DFT results

With DFT-r2SCAN, we obtain for Pd6Ca2As (R-3m) a volume of the unit cell (hexagonal axes) of 485.7 Å³ and a number of formula units Z of 3.
Calculations on HgMg3Se4 (Pm) with PET-OMat-S+D3(BJ) (machine-learned potential) yield a volume of the unit cell of 213.9 Å³ and a number of atoms in the cell of 8.
With DFT-r2SCAN, we obtain for AlZn2Rh4Hf (P4/mmm) a volume of the unit cell (Z = 1) of 113.2 Å³.
Calculations on InAlO3 (C2/m) with DFT-PBEsol yield a volume of the unit cell of 236.8 Å³, a number of formula units Z of 4 and a volume per atom of 11.84 Å³.
Calculations on CaNiCl4 (I4/mcm) with MACE-MPA-0 (machine-learned potential) yield a volume of the unit cell (24 atoms) of 562.2 Å³.
With DFT-HSE06, we obtain for Ta2Mn3O8 (I41/a) a volume of the unit cell (Z = 8) of 1247 Å³ and a volume per atom of 11.99 Å³.
Calculations on CoLaNaO3 (P4/mmm) with r2SCAN+U yield a volume of the unit cell (12 atoms) of 166.2 Å³ and a volume per atom of 13.85 Å³.
Calculations on WFeCoSi (F-43m) with BEEF-vdW yield a volume of the unit cell of 197.1 Å³ and a number of formula units Z of 4.
With DFT-r2SCAN, we obtain for CrFeS2 (P-3m1) a volume of the unit cell of 60.16 Å³, a number of formula units Z of 1 and a volume per atom of 15.04 Å³.
Calculations on MoV (Fd-3m) with OFR2 yield a volume of the unit cell of 227.6 Å³, a number of formula units Z of 8 and a volume per atom of 14.23 Å³.
Calculations on ZnNa2SiS4 (I-4) with r2SCAN+rVV10 yield a volume of the unit cell of 345.0 Å³ and a number of atoms in the cell of 16.
With DFT-r2SCAN, we obtain for Ir2Mn (Immm) a volume of the unit cell (6 atoms) of 82.92 Å³.
Calculations on MoW7Ca7RaO32 (C2) with r2SCANh yield a volume of the unit cell (Z = 2) of 1299 Å³ and a volume per atom of 13.53 Å³.
Calculations on Sb2Se2Te (R-3m) with DFT (LDA) yield a volume of the unit cell (hexagonal axes, 15 atoms) of 406.9 Å³.
With DFT-r2SCAN, we obtain for K2NaPbF6 (P21/c) a volume of the unit cell (20 atoms) of 336.0 Å³.
Calculations on Sn5MgO6 (Cm) with PBE+D3(BJ) yield a volume of the unit cell (Z = 2) of 413.8 Å³ and a volume per atom of 17.24 Å³.
Calculations on Pd4Sr2As2SbP (P4mm) with MACE-MPA-0 (machine-learned potential) yield a volume of the unit cell of 206.9 Å³, a number of formula units Z of 1 and a volume per atom of 20.69 Å³.
With DFT-PBEsol, we obtain for TiHfCd2O6 (R3) a volume of the unit cell (hexagonal axes) of 371.4 Å³ and a number of formula units Z of 3.
Calculations on Ge2SbScTe5 (P3m1) with DFT (LDA) yield a volume of the unit cell of 244.4 Å³, a number of atoms in the cell of 9 and a volume per atom of 27.16 Å³.
With DFT-PBEsol, we obtain for AlZnSbTe (R3m) a volume of the unit cell (hexagonal axes) of 343.0 Å³, a number of formula units Z of 3 and a volume per atom of 28.58 Å³.
With PET-OMat-S (machine-learned potential), we obtain for AlCdPd2Sr (I-4m2) a volume of the unit cell (10 atoms) of 222.0 Å³.
With EAM (force field), we obtain for AuPd2Zr (I4/mmm) a volume of the unit cell of 142.3 Å³, a number of atoms in the cell of 8 and a volume per atom of 17.78 Å³.
With r2SCAN+rVV10, we obtain for TaCsS3 (Cmc21) a volume of the unit cell (20 atoms) of 557.2 Å³.
Calculations on RhMgCaH6 (F-43m) with DFT-r2SCAN yield a volume of the unit cell of 384.8 Å³ and a number of atoms in the cell of 36.
With MACE-MPA-0 (machine-learned potential), we obtain for Sn3C3Si2 (P3m1) a volume of the unit cell of 137.9 Å³ and a number of formula units Z of 1.
Calculations on HfTi2Fe3Ir3Ga3 (Imm2) with PET-OMat-S (machine-learned potential) yield a volume of the unit cell (24 atoms) of 335.1 Å³.
With SevenNet-0 (machine-learned potential), we obtain for HfRhSn (P-62m) a volume of the unit cell of 173.0 Å³ and a number of formula units Z of 3.
Calculations on Cu8BaP4 (I4/m) with DFT-r2SCAN yield a volume of the unit cell of 394.7 Å³ and a number of formula units Z of 2.
Calculations on Mg2SiGeBi4 (I-4) with PET-OMat-S (machine-learned potential) yield a volume of the unit cell of 563.5 Å³ and a number of formula units Z of 2.
Calculations on MnInGe (I4mm) with DFT-r2SCAN yield a volume of the unit cell of 113.6 Å³ and a number of atoms in the cell of 6.
Calculations on InCu5Au6 (P2/m) with PET-OMat-S (machine-learned potential) yield a volume of the unit cell (12 atoms) of 189.1 Å³ and a volume per atom of 15.76 Å³.
Calculations on ScAu (Pm-3m) with DFT-PBE yield a volume of the unit cell of 39.50 Å³ and a number of formula units Z of 1.